With DFT (r2SCAN), we obtain for CaBF₅ (space group C2/c, No. 15) (remark: has imaginary modes; without LO-TO splitting) a top zone-centre optical mode of 1104 1/cm.